First-principles data

Measurements on RbMgCl3 (P63/mmc) find a density of 2.77 g/cm³ (6H, single crystal). We ran r2SCAN+rVV10 on 6H-rubidium magnesium chloride (P63/mmc, #194) and found that its density ρ is 2.87 g cm⁻³.
Experiment gives MgAlBO4 (Pnma) a density of 3.48 g/cm³ (sinhalite, single crystal, natural gem, some iron). We ran r2SCAN+rVV10 on sinhalite (MgAlBO4) and found that its density ρ is 3.49 g cm⁻³, its formation energy with respect to competing phases is -12 meV/atom and its cohesive energy is 6.38 eV per atom.
We ran r2SCAN on Ba2HfReN5 (Cmcm) and found that its density ρ is 7.85 g cm⁻³, its formation energy with respect to competing phases is -90 meV/atom and its cohesive energy is 5.86 eV per atom.
We ran r2SCAN on MnCoP2 (Pmn21) and found that its density ρ is 6.26 g cm⁻³, its formation energy with respect to competing phases is 71 meV/atom, its cohesive energy is 4.19 eV per atom and its D(E_F) is 0.62 per eV per atom.
We ran r2SCAN on Cu16Fe7InSn8Se32 (I-42m) and found that its density ρ is 5.58 g cm⁻³, its formation energy with respect to competing phases is 33 meV/atom, its cohesive energy is 3.56 eV per atom and its D(E_F) is 0.08 per eV per atom.
When glassy Ge0.44S0.3Si0.13Te0.13 is calculated with r2SCAN+rVV10 (remark: a learned potential made the glass), the density ρ is 3.950 g cm⁻³, the tensile modulus is 37.437 GPa, the average atomic coordination is 3.157, the avg. bond length is 2.411 Å and the ΔE_f is -0.149 eV per atom.
When amorphous Nb46Hf33Ti21 oxide is calculated with r2SCAN+rVV10 (remark: a learned potential made the glass), the density ρ is 5.813 g cm⁻³, the tensile modulus is 100.114 GPa, the average cation CN is 5.951, the avg. bond length is 2.013 Å and the ΔE_f is -3.196 eV per atom.
When Ti6Mn5Ru (Immm, #71) is calculated with r2SCAN, the density ρ is 6.57 g cm⁻³.
We ran r2SCAN+rVV10 on PdIn (P213, #198) and found that its density ρ is 10.43 g cm⁻³, its formation energy with respect to competing phases is -8 meV/atom, its cohesive energy is 4.13 eV per atom and its D(E_F) is 0.32 per eV per atom.
We ran r2SCAN on NaAlSe2 (I4/mcm, #140) and found that its density ρ is 3.73 g cm⁻³, its formation energy with respect to competing phases is 24 meV/atom and its cohesive energy is 3.64 eV per atom.
When Ba2N (dibarium nitride) (I4/mcm, #140) is calculated with r2SCAN+rVV10, the density ρ is 4.69 g cm⁻³, the formation energy with respect to competing phases is 87 meV/atom, the cohesive energy is 3.63 eV per atom and the D(E_F) is 0.25 per eV per atom.
We ran r2SCAN on L21 TaCo2Ga ((001) biaxial strain, ε = -1.2%) and found that its density ρ is 11.97 g cm⁻³, its mean nearest-neighbour distance is 2.551 Å, its shortest center-to-vertex distance in the Ta coordination polyhedron is 2.551 Å, its largest Ta–ligand distance in the first coordination shell is 2.551 Å and its strain perpendicular to the (001) plane is 1.378 %.
Experimentally, Rb2ZnF4 (I4/mmm) has a = 4.104, c = 13.28 Å (K2NiF4 type). When K2NiF4-type rubidium tetrafluorozincate is calculated with r2SCAN, the density ρ is 4.436 g cm⁻³, the mean nearest-neighbour distance is 2.261 Å, the a is 4.134 Å, the c-axis lattice parameter is 13.68 Å and the mean Zn-site bond distance (CN = 6) is 2.050 Å.
We ran r2SCANh on YBi16Mg7O48 (Fmmm, #69) (spin-unpolarized) and found that its density ρ is 7.88 g cm⁻³.
When Be5P4F10 (P-4m2, #115) is calculated with r2SCAN+rVV10, the density ρ is 2.17 g cm⁻³, the formation energy with respect to competing phases is 61 meV/atom and the cohesive energy is 4.96 eV per atom.
We ran r2SCAN on amorphous Mo51W49 (remark: a learned potential made the glass) and found that its density ρ is 14.179 g cm⁻³, its average atomic coordination is 12.884, its avg. bond length is 2.890 Å and its ΔE_f is 0.374 eV per atom.